Computed values

Calculations on BaMg₃S₄ (space group P6₃/mmc) with DFT-r2SCAN yield a hole effective mass (harmonic mean over directions) of 0.503 m_0.
Calculations on SrCaS₂O₈ (space group R3̄) (-0.8% [0001] uniaxial strain) with MVS yield a hole effective mass (harmonic mean over directions) of 2.950 m_0.